Calculated properties

compound	case	theory	remark	cell spin magnetic moment [μB]	maximum local spin moment [μB]
alpha-silicon nitride	Cd dopant on a Si site (Cd_Si) (site 2 of 2), site fraction 1/12	rVV10	doubtful: the moment doesn't fit the electron count, so bands are partly filled on this k-mesh	1.494	0.316